Calculated properties

r²SCAN gives Sc$_{3}$ZrPt$_{2}$ (#26) a states at the Fermi level per eV per atom of its element (Sc 3d) of 0.87, a states at the Fermi level per eV per atom of its element (Zr 4d) of 1.02 and a states at the Fermi level per eV per atom of its element (Pt 5d) of 0.14. PET-OMat-S (machine-learned potential) gives In$_{4}$GaAs$_{3}$Sb$_{2}$ (#160) (under 6 GPa) a lowest optical phonon at the zone centre (negative if imaginary) of 19.56 cm⁻¹. r²SCAN predicts that RbK2YV2O8 (P-3m1) has a bulk over shear modulus of 1.69, a longitudinal sound speed of 5.15 km/s, a transverse sound speed of 2.96 km/s, a mean sound speed of 3.29 km/s, a Debye temperature of 383 K and a minimum lattice thermal conductivity of 0.94 W/(m K). LDA gives W$_{5}$MnB$_{18}$ (#156) a magnetic moment of 0.0 μB/atom. r2SCAN with spin–orbit coupling predicts that Hf$_{2}$Co$_{3}$Zn (#166) has an orbital moments (spins along c, Co) of 0.066 μB, an orbital moments (spins along a, Co) of 0.101 μB and an orbital moments (spins along a, Zn) of -0.001 μB. HSE06 gives Ti$_{3}$Pd$_{4}$P$_{4}$ (#6) a calculated band gap of 0.0 eV. HSE12s predicts that cubic CaRuO$_{3}$ has a magnetic moment of 0.4 μB/atom. AM05 gives neutral Mo$_{Se}$ (next to 2 Mo and 1 W) in a sheet of WMo$_{2}$Se$_{6}$ (27-atom supercell, elemental reference states) (remark: doubtful: it includes the strain energy of another functional's geometry) a formation energy of 5.4 eV. r²SCAN gives Y$_{2}$MnIr$_{3}$P$_{4}$ (#115) a field gradient Vzz (Y) of 1.00 ×10²¹ V/m², a field gradient's asymmetry (Y) of 0.46, a field gradient Vzz (Mn) of 0.35 ×10²¹ V/m², a field gradient's asymmetry (Mn) of 0.58, a quadrupole coupling size (Mn) of 2.79 MHz and a highest NQR line (Mn) of 0.790 MHz. r2SCAN+rVV10 predicts that InBi (#129) (T = 300 K) has a frequency below which heat is carried (50%) of 26 cm-1 and a frequency below which heat is carried (90%) of 88 cm-1. r²SCAN predicts that TaNbIrPd (#47) has a reflectance (450 nm) of 58 %, a reflectance (550 nm) of 63 %, a reflectance (633 nm) of 62 % and a reflectance (650 nm) of 60 %. r²SCAN predicts that NbPdPt$_{2}$ (#59) has a field gradient Vzz (Nb) of 4.62 ×10²¹ V/m², a field gradient's asymmetry (Nb) of 0.22, a quadrupole coupling size (Nb) of 35.8 MHz, a highest NQR line (Nb) of 5.94 MHz, a field gradient Vzz (Pd) of 7.84 ×10²¹ V/m² and a field gradient's asymmetry (Pd) of 0.33.